First-principles data

Sr4Ag2In (R-3m, no. 166)
functional: r2SCAN
energy above hull: 69 meV/atom
cohesive energy: 2.47 eV/atom
states at Fermi level: 0.63 per eV per atom
unenhanced Sommerfeld coefficient: 10.36 mJ/(mol K²)
density: 4.62 g/cm³

Na5PoO6 (C2/m)
functional: r2SCAN
energy above hull: 55 meV/atom
cohesive energy: 3.44 eV/atom
states at Fermi level: 0.50 per eV per atom
unenhanced Sommerfeld coefficient: 14.3 mJ/(mol K²)
density: 4.50 g/cm³
formation energy with spin-orbit coupling: -1.334 eV/atom

Ni7Pd5 (C2/m, no. 12)
functional: r2SCAN
energy above hull: 68 meV/atom
cohesive energy: 4.37 eV/atom
states at Fermi level: 0.92 per eV per atom
unenhanced Sommerfeld coefficient: 25.9 mJ/(mol K²)
density: 10.32 g/cm³

CeRuSi2 (P2_1/m, no. 11)
functional: r2SCAN
energy above hull: 0.0 meV/atom
cohesive energy: 5.78 eV/atom
states at Fermi level: 0.58 per eV per atom
unenhanced Sommerfeld coefficient: 5.48 mJ/(mol K²)
density: 6.69 g/cm³

Li8Hg2In (R-3m, no. 166)
functional: r2SCAN
energy above hull: 13 meV/atom
cohesive energy: 1.74 eV/atom
states at Fermi level: 0.36 per eV per atom
unenhanced Sommerfeld coefficient: 9.5 mJ/(mol K²)
density: 4.86 g/cm³
formation energy with spin-orbit coupling: -0.315 eV/atom

ScPdPtSn (F-43m, no. 216)
functional: r2SCAN
energy above hull: 21 meV/atom
cohesive energy: 5.21 eV/atom
states at Fermi level: 0.41 per eV per atom
unenhanced Sommerfeld coefficient: 3.92 mJ/(mol K²)
density: 11 g/cm³
formation energy with spin-orbit coupling: -0.923 eV/atom

Nb2FeNi3 (P6_3/mmc, no. 194)
functional: r2SCAN
energy above hull: 51 meV/atom
cohesive energy: 5.40 eV/atom
states at Fermi level: 0.93 per eV per atom
unenhanced Sommerfeld coefficient: 13.08 mJ/(mol K²)
density: 8.85 g/cm³

ScNbCo4 (F-43m)
functional: r2SCAN
energy above hull: 67 meV/atom
cohesive energy: 5.01 eV/atom
states at Fermi level: 0.78 per eV per atom
unenhanced Sommerfeld coefficient: 11.04 mJ/(mol K²)
density: 7.82 g/cm³